Simulation summary

orthorhombic Co4GaAl3 in Pmmm, orthorhombic by r2SCAN meta-GGA → Fermi-level spin polarization 0.0 %
monoclinic CuMnPtO6 in C2/c, monoclinic by r2SCAN+U → Fermi-level spin polarization -94 %